DFT results

When Pb2 S1 Te1 (space group Fmmm, No. 69) is calculated with r2SCAN meta-GGA, the volume of the conventional unit cell is 933.0 Å³, the number of formula units Z is 8 and the volume per atom is 29.15 Å³.
We ran DFT (PBEsol) on Co2 Mn1 Ni9 (space group P4/mmm, No. 123) and found that its volume of the conventional unit cell is 126.7 Å³ and its number of atoms in the cell is 12.
We ran DFT-LDA on ZrMoS8 (space group P422) and found that its volume of the conventional unit cell is 179.7 Å³, its number of atoms in the cell is 10 and its volume per atom is 17.97 Å³.
When Ca6Mg2N (space group Fm-3m) is calculated with r2SCAN meta-GGA, the volume of the conventional unit cell (Z = 4) is 1098 Å³.
When Al1 Ga1 In1 P3 (space group P3m1, No. 156) is calculated with GFN1-xTB (tight binding), the volume of the conventional unit cell (Z = 1) is 139.2 Å³.
When fcc copper is calculated with DFT (PBE), the volume of the conventional unit cell is 48.33 Å³ and the number of atoms in the cell is 4.
When F6 Ga2 Zr1 (space group Pnnm, No. 58) is calculated with DFT (PBE), the volume of the conventional unit cell is 443.3 Å³ and the number of atoms in the cell is 18.
We ran DFT (PBEsol) on Bi2 Sb1 Sr1 (space group P4/mmm, No. 123) and found that its volume of the conventional unit cell (Z = 1) is 119.9 Å³.
We ran MACE-MPA-0 (machine-learned potential) on EuNiGa6 (space group P4/mmm) and found that its volume of the conventional unit cell (Z = 1) is 149.3 Å³.
When B8 F32 Ga7 Mn1 (space group P1, No. 1) is calculated with r2SCAN meta-GGA, the volume of the conventional unit cell (48 atoms) is 694.1 Å³.
When Al1 Ga1 Hf4 N2 (space group P2/m, No. 10) is calculated with PET-OMat-S (machine-learned potential), the volume of the conventional unit cell is 125.9 Å³ and the number of atoms in the cell is 8.
When Pd1 Pt1 Sc2 (space group P4/mmm, No. 123) is calculated with r2SCAN meta-GGA, the volume of the conventional unit cell is 71.00 Å³, the number of formula units Z is 1 and the volume per atom is 17.75 Å³.
When Co1 Ni3 Pd2 (space group P3m1, No. 156) is calculated with DFT (PBEsol), the volume of the conventional unit cell (6 atoms) is 71.98 Å³.
We ran DFT (PBE) on Cu3TaTe4 (space group P-43m) and found that its volume of the conventional unit cell is 217.3 Å³ and its number of formula units Z is 1.
We ran PBE+U on Li3TmV4O12 (space group P1) and found that its volume of the conventional unit cell is 200.0 Å³, its number of formula units Z is 1 and its volume per atom is 10.00 Å³.
When Br2 Co1 F2 K2 (space group C2/m, No. 12) is calculated with DFT (PBEsol), the volume of the conventional unit cell (Z = 2) is 307.5 Å³ and the volume per atom is 21.96 Å³.
When Al2 As4 Cd1 In2 S4 Zn3 (space group P1, No. 1) is calculated with r2SCAN meta-GGA, the volume of the conventional unit cell is 370.2 Å³ and the number of formula units Z is 1.
When Al3 As1 Ga1 Sb3 (space group R3m, No. 160) is calculated with r2SCAN meta-GGA, the volume of the conventional unit cell (hexagonal axes) is 663.8 Å³ and the number of formula units Z is 3.
We ran r2SCAN meta-GGA on Ba5Eu8Zn4O21 (space group I4/m) and found that its volume of the conventional unit cell (Z = 2) is 1127 Å³.
When Ag2 K2 Te4 U1 (space group C2/m, No. 12) is calculated with r2SCAN+rVV10, the volume of the conventional unit cell (Z = 2) is 567.0 Å³ and the volume per atom is 31.50 Å³.
When P1 V1 Zr1 (space group P-62m, No. 189) is calculated with MACE-MPA-0 (machine-learned potential), the volume of the conventional unit cell is 137.4 Å³, the number of atoms in the cell is 9 and the volume per atom is 15.27 Å³.
When Ba2LuRuO6 (space group Fm-3m) is calculated with DFT (PBE), the volume of the conventional unit cell (40 atoms) is 579.2 Å³.
When lanthanum hexaboride (space group Pm-3m, No. 221) is calculated with BEEF-vdW, the volume of the conventional unit cell is 71.89 Å³ and the number of atoms in the cell is 7.
We ran HISS on Hf1 Mg1 Pd2 (space group Cmmm, No. 65) and found that its volume of the conventional unit cell is 140.4 Å³ and its number of formula units Z is 2.